First-principles data

When Pd4Au3Sb2 in C2/m is calculated with r2SCAN, the states at Fermi level with spin-orbit coupling is 0.30 per eV per atom.
We ran r2SCAN on CoIr7 in Fm-3m and found that its states at Fermi level with spin-orbit coupling is 0.76 per eV per atom and its cohesive energy with spin-orbit coupling is 6.18 eV/atom.
We ran r2SCAN on Ba4AgSn3O12 in Im-3m and found that its states at Fermi level with spin-orbit coupling is 0.06 per eV per atom.
When AgInSn in Cm is calculated with r2SCAN, the states at Fermi level with spin-orbit coupling is 0.29 per eV per atom.
When RbTl2MnI6 in P1 is calculated with r²SCAN+U+rVV10, the states at Fermi level with spin-orbit coupling is 0.24 per eV per atom.
When SrMg2CuAu4 in R-3m is calculated with r2SCAN, the states at Fermi level with spin-orbit coupling is 0.30 per eV per atom.
When PrAgSb2 in P4/nmm is calculated with r²SCAN+rVV10, the states at Fermi level with spin-orbit coupling is 0.21 per eV per atom.
We ran r2SCAN on MnFePt2 in Cmmm and found that its states at Fermi level with spin-orbit coupling is 0.51 per eV per atom and its cohesive energy with spin-orbit coupling is 5.03 eV/atom.
We ran r²SCAN+rVV10 on GaAlSbAs in R3m and found that its states at Fermi level with spin-orbit coupling is 0.00 per eV per atom.
We ran r²SCAN+rVV10 on Y4PTe3 in I4/mmm and found that its states at Fermi level with spin-orbit coupling is 0.39 per eV per atom.
We ran r²SCAN+rVV10 on Ba5RhI5 in C2/m and found that its states at Fermi level with spin-orbit coupling is 0.32 per eV per atom.
When HfTiMnIr in F-43m is calculated with r2SCAN, the states at Fermi level with spin-orbit coupling is 0.16 per eV per atom and the cohesive energy with spin-orbit coupling is 5.69 eV/atom.
We ran r2SCAN on Li2AgSn in F-43m and found that its states at Fermi level with spin-orbit coupling is 0.26 per eV per atom.
When IrPtZn2 in P4/mmm is calculated with r2SCAN, the states at Fermi level with spin-orbit coupling is 0.26 per eV per atom and the cohesive energy with spin-orbit coupling is 4.01 eV/atom.
When ZrNi2Pt in I-4m2 is calculated with r2SCAN, the states at Fermi level with spin-orbit coupling is 0.49 per eV per atom and the cohesive energy with spin-orbit coupling is 5.59 eV/atom.
We ran r2SCAN on TaFeCoNi in Pmmm and found that its states at Fermi level with spin-orbit coupling is 0.33 per eV per atom and its cohesive energy with spin-orbit coupling is 5.44 eV/atom.
We ran r2SCAN on CaRhSn in Pnma and found that its states at Fermi level with spin-orbit coupling is 0.58 per eV per atom.
We ran r2SCAN on Ca10Sn6F in I-42m and found that its states at Fermi level with spin-orbit coupling is 0.60 per eV per atom.
When calcium diantimonide (CaSb2) in Pnma is calculated with r²SCAN+rVV10, the states at Fermi level with spin-orbit coupling is 0.18 per eV per atom.
We ran r2SCAN on CaPd2Au5 in Pbam and found that its states at Fermi level with spin-orbit coupling is 0.26 per eV per atom.
We ran r²SCAN+rVV10 on Y6PtTe5 in C2/m and found that its states at Fermi level with spin-orbit coupling is 0.22 per eV per atom.
We ran r²SCAN+rVV10 on LaRhSb2 in P4/nmm and found that its states at Fermi level with spin-orbit coupling is 0.62 per eV per atom.
We ran r2SCAN on LaPd4Sb in Cmmm and found that its states at Fermi level with spin-orbit coupling is 0.45 per eV per atom.
We ran r2SCAN on HfTi2MnCo8 in R3m and found that its states at Fermi level with spin-orbit coupling is 0.79 per eV per atom and its cohesive energy with spin-orbit coupling is 4.88 eV/atom.